## cubic HgK₂Se (space group #225)
r2SCAN+rVV10 results
volume of the conventional unit cell (16 atoms): 484.3 Å³

## monoclinic V₅Nb₅Ta₂ (space group #10)
optPBE-vdW results
volume of the conventional unit cell (12 atoms): 196.6 Å³

## monoclinic Si₄Sn₃Ge (space group #6)
PET-MAD-S 1.6 (machine-learned potential) results
volume of the conventional unit cell: 412.9 Å³
number of formula units Z: 2

## RbLiReCl6 (space group Pmmm)
r2SCAN+rVV10 results
volume of the conventional unit cell (9 atoms): 241.6 Å³